CaCuSn (P4/nmm); hybrid DFT (HSE06); formation energy -0.45 eV per atom
Cs3SnPS7 (P-1, No. 2); r2SCAN+rVV10; formation energy -0.97 eV per atom
ordered Rb0.5K0.5Sr0.25Ca0.75Sb (Fmm2, No. 42); SG4 (remark: doubtful: it includes the strain energy of another functional's geometry); formation energy -0.72 eV per atom
AgNiP (F-43m); WC; formation energy 0.12 eV per atom
Heusler TiRu2Al (Fm-3m, No. 225); hybrid DFT (HSE06); formation energy -0.97 eV per atom
ordered NbAl0.5Ga0.5 (P2/c, No. 13); DFT (LDA) (remark: doubtful: it includes the strain energy of another functional's geometry); formation energy -0.28 eV per atom
MnFe3Si4 (R3, No. 146); PET-OMat-S (machine-learned potential); formation energy -0.50 eV per atom
CaGe4O9 (C2); DFT (r2SCAN); formation energy -2.06 eV per atom